DFT results

rVV10 gives TaW₂S₆ (Cm) a unit cell volume (18 atoms) of 340.8 Å³.
r2SCAN gives Li₄C₃ (C2/m) a conventional cell volume (Z = 2) of 136.8 Å³ and a volume per atom of 9.770 Å³.
r2SCAN predicts that Li₂ClBr (P3m1) has a conventional cell volume of 90.78 Å³, a number of formula units Z of 1 and a volume per atom of 22.69 Å³.
SOGGA11 gives CsIrS₂ (P6₃/mmc) a unit cell volume of 180.0 Å³, a number of atoms in the cell of 8 and a volume per atom of 22.50 Å³.
PBEsol predicts that RuPd5 (P-62m) (remark: doubtful: two programs disagree under PBEsol) has a volume of the conventional unit cell of 86.18 Å³ and a number of atoms in the cell of 6.
MACE-MPA-0 (machine-learned potential) gives Ruddlesden–Popper Li₂SrNb₂O₇ (I4/mmm) a cell volume V of 298.7 Å³, a number of formula units Z of 2 and a volume per atom of 12.44 Å³.
r2SCAN predicts that Li₂RhAl (F4̄3m) has a cell volume V of 212.0 Å³ and a number of atoms in the cell of 16.
r2SCAN gives Sr₂CmTaO₆ (P1) a cell volume V of 292.6 Å³ and a number of atoms in the cell of 20.